Crystal & Symmetry & Theory & Remark & Result \\
\hline
C₁₂H₉BrN₂O & P1̄ & r2SCAN+rVV10 & - & unit-cell volume 514.0 Å³; number of formula units Z 2; volume per atom 10.28 Å³ \\
TiGe & R3̄m & r²SCAN & - & unit-cell volume (hexagonal axes, Z = 3) 97.25 Å³ \\
Ba2In3Sn & Cm & HSE06 & - & unit-cell volume 397.1 Å³; number of atoms in the cell 12 \\
ordered Si₀.₅Ge₀.₅ & P6₃/mmc & GFN1-xTB (tight binding) & - & unit-cell volume (4 atoms) 74.30 Å³ \\
SrSnN & P4/nmm & r2SCAN+rVV10 & - & unit-cell volume 125.7 Å³; number of formula units Z 2 \\
Zr3TeSe2 & R32 & PET-OMAD-S (machine-learned potential) & - & unit-cell volume (hexagonal axes) 374.8 Å³; number of formula units Z 3 \\
WS₃ (tungsten trisulfide) & Pmma & HSE06 & doubtful: it relaxed to a cell whose proportions differ from the given one's by over 8% & unit-cell volume (8 atoms) 257.6 Å³; volume per atom 32.20 Å³ \\
K₆OSI₂ & Fm3̄m & PBEsol & - & unit-cell volume 1388 Å³; number of atoms in the cell 40 \\
Cs₄Al₂O₄(O₂) & C2/m & r2SCAN0 & - & unit-cell volume (48 atoms) 1009 Å³ \\
Sc₃CoAl₃Ge₂ & P6̄2m & LDA & - & unit-cell volume 143.0 Å³; number of formula units Z 1; volume per atom 15.89 Å³ \\
InSe (indium monoselenide) & C2/m & r2SCAN+rVV10 & doubtful: it relaxed to a cell whose proportions differ from the given one's by over 8% & unit-cell volume 213.1 Å³; number of atoms in the cell 8 \\
ordered Mg₀.₅Hg₀.₅O & R3̄m & r2SCAN+rVV10 & - & unit-cell volume (hexagonal axes) 157.7 Å³; number of atoms in the cell 12 \\
Zr6FeMg5 & Immm & r²SCAN & - & unit-cell volume 501.7 Å³; number of atoms in the cell 24 \\
KRhSeS & C2/m & PBEsol & - & unit-cell volume (Z = 4) 337.2 Å³ \\
InAl₃Sb₄ & P3m1 & HISS & - & unit-cell volume 242.4 Å³; number of formula units Z 1; volume per atom 30.30 Å³ \\
Ag₂HgGeS₄ & I4̄2m & HSE06 & - & unit-cell volume 373.6 Å³; number of atoms in the cell 16 \\
Co₃Rh₅ & P4/mmm & r²SCAN & doubtful & unit-cell volume 104.3 Å³; number of formula units Z 1; volume per atom 13.04 Å³ \\
PtPd₂In & P4/mmm & HSE06 & - & unit-cell volume 64.12 Å³; number of atoms in the cell 4 \\
CoAlO3 & R-3 & PBEsol & - & unit-cell volume (hexagonal axes) 255.0 Å³; number of formula units Z 6 \\
YTeBr & Pmmn & r2SCAN+rVV10 & - & unit-cell volume (Z = 2) 207.9 Å³ \\
Ca₃Ti₂O₇ & Imm2 & r²SCAN & - & unit-cell volume 290.1 Å³; number of formula units Z 2; volume per atom 12.09 Å³ \\
ZrN (zirconium nitride) & P6₃/mmc & PBEsol & - & unit-cell volume (4 atoms) 49.14 Å³ \\
ZrSnO₄ & P4̄m2 & SevenNet-l3i5 (machine-learned potential) & - & unit-cell volume (6 atoms) 71.56 Å³ \\
La₆Co₂Mn & P3̄1m & SOGGA & - & unit-cell volume (Z = 1) 250.1 Å³; volume per atom 27.79 Å³ \\
CsN₂ & Immm & r2SCAN+rVV10 & - & unit-cell volume 147.0 Å³; number of atoms in the cell 6 \\
In2SbAs & I-42d & PET-MAD-S 1.6 (machine-learned potential) & - & unit-cell volume 400.5 Å³; number of atoms in the cell 16 \\
Zr6CN3 & R3 & PBE & - & unit-cell volume (hexagonal axes) 442.4 Å³; number of formula units Z 3 \\
Cu₃AgCd₂Si₂Te₈ & C2 & PBEsol & - & unit-cell volume (Z = 2) 901.3 Å³ \\
Mn₂InSn & P4/mmm & HSE06 & not the ground state; doubtful & unit-cell volume 84.20 Å³; number of atoms in the cell 4 \\
Ga₃AlAs₄ & Fmm2 & HSE06 & - & unit-cell volume 734.2 Å³; number of formula units Z 4; volume per atom 22.94 Å³ \\
LiTl₃F₄ & Pmn2₁ & r²SCAN & - & unit-cell volume 309.6 Å³; number of formula units Z 2; volume per atom 19.35 Å³ \\
Gd₂VB₂ & Pnma & PBE+U & - & unit-cell volume (Z = 4) 381.8 Å³ \\